compound; symmetry; theory; result
L12 LaPb3; Pm-3m; PBEsol + SOC; "plasma energy 5.0 eV; root mean square Fermi speed 0.59 ×10⁶ m/s; states of both spins at Fermi level 0.80 per eV per atom; electron phonon coupling lambda 0.84; transport electron phonon coupling 0.86; phonon energy below which half of the transport coupling lies 7.3 meV"
breithauptite (nickel antimonide); -; PBEsol + SOC; "plasma energy 6.2 eV; root mean square Fermi speed 0.72 ×10⁶ m/s; states of both spins at Fermi level 0.48 per eV per atom; electron phonon coupling lambda 0.28; transport electron phonon coupling 0.31; phonon energy below which half of the transport coupling lies 15 meV"
PdAu2Zn2; R-3m; DFT (r2SCAN); "plasma energy (a) 7.6 eV; plasma energy (c) 5.1 eV"
ErZn12; I4/mmm; DFT (r2SCAN); "plasma energy 5.9 eV; root mean square Fermi speed 1.09 ×10⁶ m/s; states of both spins at Fermi level 0.17 per eV per atom; electron phonon coupling lambda 0.29; transport electron phonon coupling 0.30; phonon energy below which half of the transport coupling lies 12 meV"
SrAg; Pnma; DFT (r2SCAN); "plasma energy 3.5 eV; root mean square Fermi speed 0.52 ×10⁶ m/s; states of both spins at Fermi level 0.54 per eV per atom; electron phonon coupling lambda 0.20; transport electron phonon coupling 0.20; phonon energy below which half of the transport coupling lies 9.3 meV"
Sc2Pt; Pnma; DFT (r2SCAN); "plasma energy (a) 1.7 eV; plasma energy (b) 2.5 eV; plasma energy (c) 2.2 eV"
ZrGa; I41/amd; DFT (r2SCAN); "plasma energy 3.3 eV; root mean square Fermi speed 0.41 ×10⁶ m/s; coupling weighted logarithmic mean phonon energy 17 meV; coupling weighted root mean square phonon energy 19 meV; lambda times mean square phonon energy 94 meV²; phonon energy below which half of lambda lies 17 meV"
Ti3Si2; P4/mbm; DFT (r2SCAN); "plasma energy 3.5 eV; root mean square Fermi speed 0.31 ×10⁶ m/s; states of both spins at Fermi level 0.72 per eV per atom; electron phonon coupling lambda 0.32; transport electron phonon coupling 0.36; phonon energy below which half of the transport coupling lies 26 meV"
TaNbPt2; Cmmm; DFT (r2SCAN); "plasma energy (a) 6.5 eV; plasma energy (b) 6.2 eV; plasma energy (c) 6.7 eV"
C15b Laves phase MgCu4Sn; -; DFT (r2SCAN); "plasma energy 4.3 eV; root mean square Fermi speed 0.83 ×10⁶ m/s; states of both spins at Fermi level 0.14 per eV per atom; electron phonon coupling lambda 0.15; transport electron phonon coupling 0.15; phonon energy below which half of the transport coupling lies 12 meV"
Sc3As2; Pnma; DFT (r2SCAN); "plasma energy (a) 1.1 eV; plasma energy (b) 2.6 eV; plasma energy (c) 1.4 eV"
HfRuPtZn; F-43m; DFT (r2SCAN); "plasma energy 2.5 eV; root mean square Fermi speed 0.69 ×10⁶ m/s; coupling weighted logarithmic mean phonon energy 14 meV; coupling weighted root mean square phonon energy 17 meV; lambda times mean square phonon energy 15 meV²; phonon energy below which half of lambda lies 15 meV"
Ca2Pt3ZnSi4; P-4m2; DFT (r2SCAN); "plasma energy 5.3 eV; root mean square Fermi speed 0.72 ×10⁶ m/s; coupling weighted logarithmic mean phonon energy 13 meV; coupling weighted root mean square phonon energy 21 meV; lambda times mean square phonon energy 240 meV²; phonon energy below which half of lambda lies 10 meV"
FeB-type zirconium monogermanide; -; DFT (r2SCAN); "plasma energy (a) 2.3 eV; plasma energy (b) 2.3 eV; plasma energy (c) 2.5 eV"
ZrSi2-type titanium digermanide; -; DFT (r2SCAN); "plasma energy (a) 3.4 eV; plasma energy (b) 1.9 eV; plasma energy (c) 3.5 eV"
Er5Si3; P63/mcm; DFT (r2SCAN); "plasma energy (a) 1.9 eV; plasma energy (c) 2.0 eV"